Computed values

Task: estimate the r²SCAN result for La3Ir2Sn7 (Cmmm).
Answer: number of electrons in occupied 5d states per La atom 2.2, mean energy of the filled lanthanum 5d states measured from the Fermi level -2.41 eV, number of electrons in occupied 4f states per La atom 0.2, mean energy of the filled lanthanum 4f states measured from the Fermi level -1.36 eV, number of electrons in occupied 5d states per Ir atom 8.2 and mean energy of the filled iridium 5d states measured from the Fermi level -2.82 eV

Task: estimate the r²SCAN result for ZrTi2Bi (Cmcm).
Answer: number of electrons in occupied 6p states per Bi atom 3.7 and mean energy of the filled bismuth 6p states measured from the Fermi level -3.85 eV

Task: estimate the r²SCAN result for LuSc(BO3)2 (R-3).
Answer: number of electrons in occupied 5d states per Lu atom 1.1, VBM-referenced center of mass of the occupied Lu 5d partial DOS -3.26 eV, number of electrons in occupied 4f states per Lu atom 14, VBM-referenced center of mass of the occupied Lu 4f partial DOS -1.78 eV, number of electrons in occupied 3d states per Sc atom 1.1 and VBM-referenced center of mass of the occupied Sc 3d partial DOS -3.08 eV

Task: estimate the r2SCAN+rVV10 result for Li2IBr (P3m1).
Answer: number of electrons in occupied 5p states per I atom 5.7, VBM-referenced center of mass of the occupied I 5p partial DOS -1.04 eV, number of electrons in occupied 4p states per Br atom 5.7 and VBM-referenced center of mass of the occupied Br 4p partial DOS -1.95 eV

Q: What does r2SCAN+U give for BaCo2(PO4)2 (R-3)?
A: The number of electrons in occupied 2p states per O atom is 5.1 and the VBM-referenced center of mass of the occupied O 2p partial DOS is -3.78 eV.

Q: What does r²SCAN give for CeIrSb (Pnma)?
A: The number of electrons in occupied 5d states per Ce atom is 2.3, the mean energy of the filled cerium 5d states measured from the Fermi level is -2.64 eV, the number of electrons in occupied 4f states per Ce atom is 1.2, the mean energy of the filled cerium 4f states measured from the Fermi level is -0.42 eV, the number of electrons in occupied 5d states per Ir atom is 8.1 and the mean energy of the filled iridium 5d states measured from the Fermi level is -2.53 eV.

Task: estimate the r2SCAN+U result for Ba2YFeO5 (P21/c).
Answer: number of electrons in occupied 5p states per Ba atom 5.9, VBM-referenced center of mass of the occupied Ba 5p partial DOS -11.10 eV, number of electrons in occupied 4d states per Y atom 1.3, VBM-referenced center of mass of the occupied Y 4d partial DOS -2.28 eV, number of electrons in occupied 3d states per Fe atom 5.8 and VBM-referenced center of mass of the occupied Fe 3d partial DOS -4.84 eV

Task: estimate the r²SCAN result for Y5Cu2Sb (I4/mcm).
Answer: number of electrons in occupied 5p states per Sb atom 3.9 and mean energy of the filled antimony 5p states measured from the Fermi level -3.13 eV

Task: estimate the r²SCAN result for In5Ga2 (P4/mbm).
Answer: number of electrons in occupied 4p states per Ga atom 1.8 and mean energy of the filled gallium 4p states measured from the Fermi level -3.91 eV

Q: What does r²SCAN give for TaCoRhGa (F-43m)?
A: The number of electrons in occupied 4s states per Ga atom is 1.1, the mean energy of the filled gallium 4s states measured from the Fermi level is -8.01 eV, the number of electrons in occupied 4p states per Ga atom is 2.6 and the mean energy of the filled gallium 4p states measured from the Fermi level is -4.04 eV.

Task: estimate the r²SCAN result for Ba2IrO3 (Immm).
Answer: number of electrons in occupied 5p states per Ba atom 5.9, mean energy of the filled barium 5p states measured from the Fermi level -12.70 eV, number of electrons in occupied 5d states per Ir atom 7.4, mean energy of the filled iridium 5d states measured from the Fermi level -2.70 eV, number of electrons in occupied 2p states per O atom 5.1 and mean energy of the filled oxygen 2p states measured from the Fermi level -4.06 eV

Task: estimate the r²SCAN result for MgThUO6 (P-31c).
Answer: number of electrons in occupied 6d states per Th atom 1.3, VBM-referenced center of mass of the occupied Th 6d partial DOS -2.88 eV, number of electrons in occupied 5f states per Th atom 0.6, VBM-referenced center of mass of the occupied Th 5f partial DOS -1.78 eV, number of electrons in occupied 6d states per U atom 1.7 and VBM-referenced center of mass of the occupied U 6d partial DOS -3.40 eV